At the HSE12s level, tetragonal MnSiAl$_{2}$ [I4/mmm, tetragonal] (remark: another spin order may be lower) shows a magnetic moment of 3.89 μB per formula unit.